Simulation summary

Task: estimate the MACE-MPA-0 (machine-learned potential) result for YNiZn$_{4}$ (space group No. 187).
Answer: lowest optical phonon at the zone centre (negative if imaginary) 60.97 cm⁻¹

Q: What does r2SCAN+rVV10 give for Co(BrO$_{4}$)$_{2}$·6H$_{2}$O (space group No. 164)?
A: The bulk over shear modulus is 1.70, the longitudinal sound speed is 3.91 km/s, the transverse sound speed is 2.24 km/s, the mean sound speed is 2.49 km/s, the Debye temperature is 348 K and the minimum lattice thermal conductivity is 1.0 W/(m K).

Task: estimate the r2SCAN result for LaYPt (space group No. 129).
Answer: mean Bader basin volume (La) 28.3 Å³, mean Bader basin volume (Y) 16.7 Å³ and mean Bader basin volume (Pt) 38.9 Å³

Task: estimate the r2SCAN+rVV10 result for Ba$_{3}$InAs$_{3}$ (space group No. 62).
Answer: bulk modulus 35 GPa

Q: What does r2SCAN give for Hf$_{4}$CuGaC$_{2}$ (space group No. 187)?
A: The electrons per atom (filled shells, Ga 4p) is 2.2, the band centre from the Fermi level (filled shells, Ga 4p) is -2.23 eV, the electrons per atom (filled shells, C 2p) is 3.3 and the band centre from the Fermi level (filled shells, C 2p) is -3.51 eV.

Q: What does r2SCAN+U give for Cu$_{3}$(OH)$_{2}$F$_{4}$ (space group No. 14)?
A: The Curie Weiss temperature is -16 K.

Q: What does HSE06 give for interstitial H next to interstitial H in 2H-WS2 (space group P63/mmc)?
A: The net spin moment (charge 0) is 0 μB.

Q: What does r2SCAN give for NiPd6InTe (space group P4/mmm)?
A: The density is 10.48 g/cm³, the energy above competing phases is 36 meV/atom, the cohesive energy is 4.09 eV/atom and the states at Fermi level is 0.29 per eV per atom.

Q: What does r2SCAN+rVV10 give for K$_{2}$HoYSe$_{4}$ (space group No. 10)?
A: The electron effective mass is 0.55 electron masses.

Q: What does PET-OMat-S (machine-learned potential) give for CoNi$_{3}$Ga$_{4}$Ge$_{4}$ (space group No. 121) (-3.6% uniaxial strain along [110], other dimensions held)?
A: The lowest optical phonon at the zone centre (negative if imaginary) is 81.61 cm⁻¹.

Task: estimate the r2SCAN + spin-orbit coupling result for Tl$_{2}$AgRhF$_{6}$ (space group No. 225).
Answer: valence split off energy 0.23 eV, valence spin splitting 0.00 meV, valence spin splitting coefficient α 0.00 eV Å, conduction spin splitting 0.00 meV and conduction spin splitting coefficient α 0.00 eV Å

Q: What does PBEsol give for TiCrCo$_{2}$Si$_{2}$ (space group No. 31)?
A: The shear modulus is 115 GPa and the Young's modulus is 290 GPa.

Task: estimate the r2SCAN shifted to the HSE06 gap result for RbCrUO$_{6}$(OH)·H$_{2}$O (space group No. 14).
Answer: onset of direct absorption at 1 per μm 3.86 eV, theoretical onset above band gap 0.02 eV, onset of direct absorption at 10 per μm 4.09 eV, direct absorption at 589 nm 0.00 per μm and efficiency of an ideal solar cell 0.5 μm thick by direct absorption 0.1 %

Task: estimate the r2SCAN result for Laves phase Ti$_{2}$Ni$_{3}$Si.
Answer: mean field temperature 318 K, Curie Weiss temperature 318 K and magnon bandwidth 476 meV

Q: What does r2SCAN give for a (100) slab of Sc$_{5}$RuGa$_{4}$ (space group No. 123) (top layer RuGa$_{4}$, then 5 Sc)?
A: The work function is 4.21 eV.

Task: estimate the r2SCAN result for Ag$_{4}$O$_{2}$N$_{2}$S (space group No. 33).
Answer: nearest neighbours (O–S) 1.47 Å, nearest neighbours (N–S) 1.58 Å, nearest neighbours (Ag–N) 2.11 Å and nearest neighbours (Ag–O) 2.15 Å